Mn3CoP4 (Pm) by DFT (r2SCAN) → net spin moment 0.00 Bohr magnetons per atom
SrGe2Cl6 (C2/m) by rVV10 → cell volume per atom 26.8 Å3/atom
SnSrO3 (Cmcm), Sr-site La (LaSr), growth conditions most conducive to defect formation by r2SCAN with HSE06 band edges → defect formation energy ΔHD,q (q = +1, EF = EV) -2.72 eV, defect formation energy ΔHD,q (q = 0, EF = EV) 1.37 eV
AlAuPt2 (P4/mmm) by DFT (r2SCAN) → L* value 84, colour parameter a* 0.00, b* 6, CIE 1976 a,b chroma 6
CoLa (P6_3/mmc) by DFT (PBEsol) → spin polarization near the Fermi level -4.94 %, largest single-site spin moment (m_max) 0.689 μB
Al9Ir3Sr2 (Cmcm) by DFT (r2SCAN) → L* value 71, colour parameter a* -1, b* -4, CIE 1976 a,b chroma 4
NbTi2CN2 (P-3m1) by r2SCAN with the coupling to phonons → linear specific heat coefficient at the r2SCAN level 6.72 mJ/(mol K²)
BaCaW2O8 (I-4) by DFT (LDA) (remark: doubtful) → conduction-band effective mass 1.84 m₀